{"compound": "Nb6AlGaC2", "space_group": "Amm2, #38", "system": "(010) plane strained biaxially by +1%", "method": "r²SCAN", "DOS near E_F (about ±0.2 eV) [states/eV per atom]": 0.414, "E_strain [meV per atom]": 2.428, "average of the two in-plane principal stresses (tension taken as positive) [GPa]": 2.644}